DFT results

Cr2UO6 (chromium uranium oxide) (space group P-31m) (evaluated at temperature T = 600 K) was studied in r2SCAN+U, where its cubic force at classical thermal amplitudes (% of harmonic) equals 19, its four-phonon percentage of the total scattering rate of heat-carrying phonons equals 4 and its tunnelling contribution as a percentage of thermal conductivity equals 3. Within r2SCAN+rVV10, AlS3Te (space group P2_1/c) (evaluated at temperature T = 300 K) is found to have a cubic force at classical thermal amplitudes (% of harmonic) of 18, a four-phonon percentage of the total scattering rate of heat-carrying phonons of 9 and a tunnelling contribution as a percentage of thermal conductivity of 12. Within r²SCAN, β-NaFeO2-type MgN2Sn (evaluated at temperature T = 600 K) is found to have a cubic force at classical thermal amplitudes (% of harmonic) of 22, a four-phonon percentage of the total scattering rate of heat-carrying phonons of 6 and a tunnelling contribution as a percentage of thermal conductivity of 1. Within r2SCAN+U, Zn2Fe3RhO8 (zinc iron rhodium oxide) (space group R-3m) (evaluated at temperature T = 300 K) is found to have a cubic force at classical thermal amplitudes (% of harmonic) of 16, a four-phonon percentage of the total scattering rate of heat-carrying phonons of 5 and a tunnelling contribution as a percentage of thermal conductivity of 2. Ba4SnSb4 (barium tin antimonide) (space group P4_2/nmc) (evaluated at temperature T = 600 K) was studied in r2SCAN+rVV10, where its cubic force at classical thermal amplitudes (% of harmonic) equals 30, its four-phonon percentage of the total scattering rate of heat-carrying phonons equals 12 and its tunnelling contribution as a percentage of thermal conductivity equals 23. Within r2SCAN+U, CsO8S2V (space group P-3) (evaluated at temperature T = 300 K) is found to have a cubic force at classical thermal amplitudes (% of harmonic) of 14. FMnO (space group P4_12_12) (evaluated at temperature T = 600 K) was studied in r2SCAN+U, where its cubic force at classical thermal amplitudes (% of harmonic) equals 22, its four-phonon percentage of the total scattering rate of heat-carrying phonons equals 17 and its tunnelling contribution as a percentage of thermal conductivity equals 13. Within r2SCAN+U, CrVMoO7 (chromium vanadium molybdenum oxide) (space group P-1) (evaluated at temperature T = 600 K) is found to have a cubic force at classical thermal amplitudes (% of harmonic) of 20. Within r2SCAN+rVV10, KCeSiS4 (space group P21) (at 300 K) is found to have a cubic force at classical thermal amplitudes (% of harmonic) of 18, a four-phonon percentage of the total scattering rate of heat-carrying phonons of 9 and a tunnelling contribution as a percentage of thermal conductivity of 14. Ba3Zr2O7 (barium zirconium oxide) (space group I4/mmm) (evaluated at temperature T = 300 K) was studied in r²SCAN, where its cubic force at classical thermal amplitudes (% of harmonic) equals 14, its four-phonon percentage of the total scattering rate of heat-carrying phonons equals 19 and its tunnelling contribution as a percentage of thermal conductivity equals 14. Within r2SCAN+rVV10, Ba2SnS4 (barium tin sulfide) (space group P2_1/c) (evaluated at temperature T = 300 K) is found to have a cubic force at classical thermal amplitudes (% of harmonic) of 19, a four-phonon percentage of the total scattering rate of heat-carrying phonons of 14 and a tunnelling contribution as a percentage of thermal conductivity of 36. Within r²SCAN, rocksalt HLi (evaluated at temperature T = 300 K) is found to have a cubic force at classical thermal amplitudes (% of harmonic) of 20, a four-phonon percentage of the total scattering rate of heat-carrying phonons of 15 and a tunnelling contribution as a percentage of thermal conductivity of 1. Within r²SCAN, BF5Pd (space group P4/n) (evaluated at temperature T = 300 K) is found to have a cubic force at classical thermal amplitudes (% of harmonic) of 17. ZnInGeAs3 (space group Cm) (at 300 K) was studied in r2SCAN+rVV10, where its cubic force at classical thermal amplitudes (% of harmonic) equals 17, its four-phonon percentage of the total scattering rate of heat-carrying phonons equals 11 and its tunnelling contribution as a percentage of thermal conductivity equals 1. Within r2SCAN+U, delafossite AgCrO2 (space group R-3m) (at 600 K) is found to have a cubic force at classical thermal amplitudes (% of harmonic) of 22, a four-phonon percentage of the total scattering rate of heat-carrying phonons of 19 and a tunnelling contribution as a percentage of thermal conductivity of 1. InSbSe (space group Cm) (at 300 K) was studied in r2SCAN+rVV10, where its cubic force at classical thermal amplitudes (% of harmonic) equals 19, its four-phonon percentage of the total scattering rate of heat-carrying phonons equals 15 and its tunnelling contribution as a percentage of thermal conductivity equals 1.